| formula | space group | system | functional | remark | result |
|---|---|---|---|---|---|
| Ti(SO4)2 | R3 | - | r2SCAN meta-GGA | - | average Bader volume of Ti 6.9 Å3; average Bader volume of S 3.6 Å3; average Bader volume of O 15.8 Å3 |
| Hf5ZrCo6 | Immm | - | r2SCAN with spin–orbit coupling | - | spin magnetization μ₀M 0.35 T |
| Mg2Hg4Se5S | Cm | - | DSH | - | computed bandgap 1.33 eV |
| Na2(BH4)Cl(100) slab | I4_1/a, #88 | - | r2SCAN+rVV10 | - | CBM depth below vacuum (semi-local functional) 0.30 eV; surface semilocal IP 7.05 eV |
| ZnVO3 | P-1 | - | r2SCAN+U | - | Curie temperature 25 K; mean-field critical temperature 41 K; Weiss constant θ 41 K; bandwidth of spin-wave excitations 39 meV; magnon stiffness constant D 28 meV Å²; exchange stiffness constant 0.22 pJ/m |
| CsIn2PuCl6 | P1, #1 | - | r2SCAN+rVV10 | - | energy above the convex hull 76 meV per atom; atomisation energy per atom 3.60 eV/atom; D_calc 4.21 g/cm3; ΔE_f with SOC -1.820 eV/atom |
| Sr3IrIn3Ge2 | P-62m, #189 | - | r2SCAN meta-GGA | - | density of states at the Fermi level with spin-orbit coupling 0.68 per eV per atom |
| germanium(II) telluride (GeTe) | Pnma, #62 | (100) surface plane, Ge termination above Te | r2SCAN+rVV10 | - | energy per unit area to cleave the crystal 28.1 meV/Å^2; average surface stress (f_xx + f_yy)/2 (positive in tension) 0.1 N/m |
| film of cubic Ir (111) on monoclinic CaGa4O7 (100) | - | - | r2SCAN+rVV10 | this method failed a lab check: work of separation | work of separation W_sep 1.96 J/m2 |
| orthorhombic Pt3Si | - | - | r2SCAN meta-GGA | - | net magnetic moment μ 0.00 μ_B/atom |
| ZrMn2 | P6_3/mmc, #194 | - | r2SCAN meta-GGA | - | cell volume per atom 16.6 Å3/atom |
| SrPtGe | I4_1md, #109 | - | r2SCAN meta-GGA | - | Sr-site V_zz -2.51 ×10²¹ V/m²; EFG asymmetry parameter η at the Sr site 0.38; size of the Sr NMR quadrupolar coupling C_Q 18.5 MHz; highest nuclear quadrupole resonance frequency of strontium 3.05 MHz; Ge-site V_zz -6.44 ×10²¹ V/m²; EFG asymmetry parameter η at the Ge site 0.94 |
| Bi2InS4I | C2/m | - | r2SCAN+rVV10 | - | energy above the convex hull 13 meV per atom; atomisation energy per atom 3.25 eV/atom; D_calc 6.18 g/cm3; ΔE_f with SOC -0.487 eV/atom |
| AlSiCN | P3m1 | electrons | HSE06 with spin–orbit coupling | - | absolute Seebeck coefficient S(T = 300 K) at doping level N = 1e+18 cm⁻³ -507 uV/K; absolute Seebeck coefficient S(T = 300 K) at doping level N = 1e+19 cm⁻³ -318 uV/K; absolute Seebeck coefficient S(T = 300 K) at doping level N = 1e+20 cm⁻³ -168 uV/K; absolute Seebeck coefficient S(T = 300 K) at doping level N = 1e+21 cm⁻³ -54 uV/K |
| MgSn(AsO4)2 | C2/m | - | r2SCAN meta-GGA | - | rate of change of the band gap with pressure 13.3 meV/GPa; computed V(dE_g/dV) -0.93 eV; computed logarithmic volume derivative of the minimum direct bandgap -1.02 eV; hydrostatic bulk modulus 69.9 GPa |
| C14 TaCr2(10-11) slab | - | half a plane of Ta termination above 2 Cr and, on the other side, half a plane of Ta termination above TaCr | r2SCAN meta-GGA | - | surface energy averaged over both terminations 3.66 J/m2; mean tensile surface stress τ (in-plane average) 3.4 N/m |